First-principles data

r2SCAN gives ordered Hg$_{0.4}$Zn$_{0.6}$Te (C2) an average volume per atom of 31 A^3/atom.

r2SCAN gives Ta$_{2}$V$_{3}$W (R$\bar{3}$m) a single-crystal elastic constant C11 of 345 GPa, a single-crystal elastic constant C12 of 167 GPa, a single-crystal elastic constant C13 of 171 GPa, a single-crystal elastic constant C33 of 368 GPa, a single-crystal elastic constant C44 of 97.5 GPa and a single-crystal elastic constant C14 of 6.7 GPa.

r²SCAN+rVV10 gives Rb3Sc2Cl9 (R-3c) a single-crystal elastic constant C11 of 40.8 GPa, a single-crystal elastic constant C12 of 14.3 GPa, a single-crystal elastic constant C13 of 9.3 GPa, a single-crystal elastic constant C33 of 34.8 GPa, a single-crystal elastic constant C44 of 4.1 GPa and a single-crystal elastic constant C14 of 0.0 GPa.

LDA gives MnSn2 (P4/mmm) (remark: not the ground state) a wavenumber of the lowest-lying optical phonon at the Brillouin zone centre (negative if imaginary) of 57.92 cm⁻¹.

HSE06 gives hole transport in xenotime-type holmium orthoarsenate a thermopower at 300 K for a doping level of 1e+18 cm⁻³ of 747 μV K⁻¹, a thermopower at 300 K for a doping level of 1e+19 cm⁻³ of 549 μV K⁻¹, a thermopower at 300 K for a doping level of 1e+20 cm⁻³ of 354 μV K⁻¹ and a thermopower at 300 K for a doping level of 1e+21 cm⁻³ of 177 μV K⁻¹.

r²SCAN+U gives VB$_{2}$O$_{4}$ (Cc) an average volume per atom of 9 A^3/atom.

RPA+ on r²SCAN's orbitals gives Cl migration by the interstitial mechanism in InP (zinc-blende, charge -1) (remark: not checked against measurements) an energy barrier for migration in three dimensions of 0.91 eV.

r2SCAN predicts that an yttrium-for-scandium substitution in Sc$_{2}$MoGa$_{5}$ (I4mm) (1 in 8) has a density of states N(E) averaged over approximately E$_{F}$ ± 0.4 eV of 0.395 states/eV per atom.

r²SCAN and r²SCAN+rVV10 predicts that tetradymite (Bi2Te2S) (R-3m) has a static k value of 60.

vdW-DF-C09 predicts that In3Ga4P7 (R3m) (remark: doubtful: it includes the strain energy of another functional's geometry) has a formation energy from the elements of -0.3 eV per atom.

MN12-SX gives hcp Fe (P63/mmc) (+1.2% shear strain between [11-20] and [1-100]) (remark: doubtful: the differences between the cells may be largely numerical noise or rounding) a density of states N(E) averaged over approximately E$_{F}$ ± 0.2 eV of 0.724 states/eV per atom and a mean Fermi velocity ⟨v$_{F}$⟩ of 6.260 10⁵ m/s.

r²SCAN+U predicts that Pu$_{2}$HCl$_{3}$ (C2/m) has a worst-axis resistivity scaling figure of merit ρ$_{0}$ × λ of 286 ×10⁻¹⁶ Ω m².

r²SCAN shifted to the HSE06 gap predicts that Sr$_{3}$WO$_{6}$ (tristrontium tungstate) (R$\bar{3}$) has a n(0) of 1.92, a high-frequency relative permittivity of 3.70, an index of refraction n for 589 nm light of 1.97, a static electronic birefringence of 0.021, an optical anisotropy Δn (589 nm) of 0.022 and an Abbe no. of 28.

r2SCAN predicts that MgZn3As3 (Imm2) has a mass per unit volume of 5.00 g cm⁻³, a decomposition energy ΔE$_{d}$ (compound minus competing phases) of 82 meV atom⁻¹, an E$_{coh}$ per atom of 2.40 eV per atom and a total DOS at the Fermi energy of 0.36 per eV per atom.

PBEsol+U+D3(BJ) predicts that an α-sodium monouranate(100) slab (5.7 Å film) has a surface energy per unit area of 0.9 J m-2.

r²SCAN+rVV10 gives Tl$_{3}$Tb$_{2}$DySe$_{6}$ (C2/m) (remark: 4f levels left out) a ΔE$_{hull}$ of 0.0 meV atom⁻¹, a mass per unit volume of 7.60 g cm⁻³ and a formation energy per atom including spin-orbit coupling of -1.575 eV per atom.

r2SCAN predicts that Sc$_{2}$Mn$_{12}$Si$_{7}$ (P$\bar{6}$) has a worst-axis resistivity scaling figure of merit ρ$_{0}$ × λ of 66.4 ×10⁻¹⁶ Ω m² and a transport spin polarization of -6 %.

r2SCAN predicts that Li$_{2}$MgSe$_{2}$ (R3m) has an ε$_{∞}$ (r2SCAN) of 4.43.

HSE06 predicts that Sn on In's site in CuInZrSe3 (Cmcm) has a (+/0) level relative to the valence band maximum of 0.79 eV and a (+/0) level's depth below the conduction band minimum of 0.00 eV.

r²SCAN+D3(BJ) gives SnGe3P4 (R-3m) a mass per unit volume of 4.174 g cm⁻³, a mean nearest-neighbour distance of 2.366 Å, a cell length a of 7.404 Å and a unit-cell parameter c of 23.15 Å.

r2SCAN gives Ni$_{2}$Pt$_{7}$ (Fmmm) (remark: doubtful: the result may have an error that comes from the set-up or the analysis) a Hill-averaged shear modulus G$_{H}$ of 60.91 GPa and a Hill Young's modulus E$_{H}$ of 169.1 GPa.

r²SCAN+rVV10 predicts that Cu4Hg2SiGeS8 (Pm) has a formation energy from the elements of -0.5 eV per atom.

r2SCAN predicts that MgBeS$_{2}$ (I$\bar{4}$2d) has a K/G of 2.11, a longitudinal elastic wave velocity (v$_{l}$) of 7.46 km/s, a shear wave velocity of 4.02 km/s, an average sound velocity of 4.49 km/s, a Debye temp. of 508 K and a lower limit of lattice thermal conductivity of 1.2 W/(m K).

r2SCAN predicts that ScCu$_{5}$Ga$_{2}$ (P4/mmm) has a perceptual lightness L* of 77, a CIELAB a* of 2, a yellowness (b*) of 4 and a C* of 4.